| Crystal | Space group | Case | Theory | Remark | Surface energy σ [J m-2] | observed |
|---|---|---|---|---|---|---|
| SnLiS2 | P-3m1 | (10-10) surface plane | r2SCAN+rVV10 | - | 0.2 | - |
| Bi2Pt3Se2 | I213 | (110) surface plane | r2SCAN | - | 0.6 | - |
| TiZr2Hf3N6 | C2/m | (100) surface plane, t_film = 14.2 Å | PBE | doubtful: it includes the strain energy of another functional's geometry | 2.7 | - |
| MnCoSb4 | P2/m | (110) surface, 11.4 Å film | PBEsol | - | 0.9 | - |
| Pt8Y5Sr3 | Pm-3m | (111) surface plane | r2SCAN | - | 1.0 | - |
| Ir2RbGe2 | I4/mmm | (001) surface plane | r2SCAN | - | 0.4 | - |
| Cu4RbCsO3 | C2/m | (001) surface plane | r2SCAN+rVV10 | - | 0.3 | - |
| PtV3 | Pm-3m | (111) surface plane | PBE | - | 2.3 | - |
| CaF2 | Fm-3m | (111) surface, 12.6 Å film | r2SCAN | - | 0.5 | surface energy = 0.45 J/m² ((111) face, 298 K) |
| PdMgLiSb | F-43m | (111) surface plane | r2SCAN+rVV10 | - | 0.8 | - |
| zinc blende BSb | - | (110) surface plane, t_film = 5.6 Å | PET-MAD-S 1.6 (machine-learned potential) | - | 1.3 | - |
| hexagonal Na3P | - | (0001) surface plane, t_film = 13.2 Å | PBE | - | 0.3 | - |
| CoTa4As | I422 | (211) surface plane, NSP calculation | r2SCAN | - | 2.6 | - |
| ScInN2 | Cm | (010) surface plane, t_film = 3.5 Å | MACE-MPA-0 (machine-learned potential) | - | 1.2 | - |
| LaCuGe2 | Cmcm | (131) surface | r2SCAN | - | 0.9 | - |
| B2 AlSc | - | (110) surface plane, t_film = 21.3 Å | SevenNet-l3i5 (machine-learned potential) | - | 1.1 | - |
| alpha-CaH2 | - | (100) surface plane | r2SCAN+rVV10 | - | 0.7 | - |
| Sc8NaK7Cl16F16 | Fmm2 | (001) surface plane | r2SCAN | - | 0.2 | - |
| Mg2SnZn3S3Se3 | P31m | (10-10) surface, 6.0 Å film | PBE | - | 0.3 | - |
| Hg5Pd3Cs | P6/mmm | (0001) surface plane | r2SCAN | - | 0.3 | - |
| Cr3Si-type BeMo3 | - | (210) surface plane | r2SCAN | - | 2.9 | - |
| orthorhombic ZnSiN2 | Pna21 | (100) surface, 10.5 Å film | PET-MAD-S 1.6 (machine-learned potential) | - | 2.1 | - |
| Al2MoNbTi4 | I4/mmm | (101) surface plane | r2SCAN | - | 2.2 | - |
| Mo4W | I4/m | (110) surface plane, t_film = 9.9 Å | RPBE | doubtful: it includes the strain energy of another functional's geometry | 3.1 | - |